{"compound": "SrLuNi2O5", "space_group": "Pmma", "method": "PBE+U", "remark": "another spin order may be lower", "magnetic moment [μB per formula unit]": 3.00}
{"compound": "GdNi2Sn", "space_group": "P63/mmc, #194", "method": "r2SCAN", "total magnetic moment [μB per formula unit]": 7.26}
{"compound": "RbLi3Se2", "space_group": "C2/m, #12", "method": "r2SCAN+rVV10", "total spin moment [μB/formula unit]": 0.00}
{"compound": "Rb2CuAs", "space_group": "Cmcm, #63", "method": "PBE", "total magnetic moment [μB/formula unit]": 0.00}
{"compound": "Sn3O4F4", "space_group": "P21/c", "method": "r2SCAN+rVV10", "magnetic moment per formula unit [μB]": 0.00}
{"compound": "Na3Mn5Si8O24", "space_group": "C2/m, #12", "method": "r2SCAN+U+rVV10", "magnetic moment [μB/formula unit]": 22.0}
{"compound": "Rb3Sc3Sn2Se10", "space_group": "C2/m, #12", "method": "r2SCAN+rVV10", "magnetic moment per formula unit [μB]": 0.00}
{"compound": "Co3Pt3Ni2", "space_group": "Immm, #71", "method": "r2SCAN", "total magnetic moment [μB per formula unit]": 8.67}
{"compound": "Ti2CrCN2", "space_group": "Fmm2, #42", "method": "PBEsol", "total magnetic moment [μB/formula unit]": 0.00}
{"compound": "TaNi2Os", "space_group": "P4/mmm, #123", "method": "r2SCAN", "remark": "the magnetic order is undecided", "total magnetic moment [μB/formula unit]": 0.43}
{"compound": "La3PtTe2", "space_group": "I4/mmm, #139", "method": "r2SCAN+rVV10", "total magnetic moment per formula unit [μB]": 0.20}
{"compound": "Ti8IrAl2", "space_group": "Immm, #71", "method": "r2SCAN", "total spin moment per formula unit [μB]": 0.00}
{"compound": "Cr3WSb8", "space_group": "P422, #89", "method": "r2SCAN", "remark": "another spin order may be lower", "magnetic moment per formula unit [μB]": 9.55}
{"compound": "Sr2Rh5B4", "space_group": "Fmmm, #69", "method": "r2SCAN", "magnetic moment [μB/formula unit]": 0.00}
{"compound": "Mn2Sn3O8", "space_group": "C2/m", "method": "r2SCAN", "total magnetic moment [μB/formula unit]": 0.00}
{"compound": "CsAc5Bi4S2", "space_group": "P-3m1, #164", "method": "optB86b-vdW", "magnetic moment [μB per formula unit]": 0.00}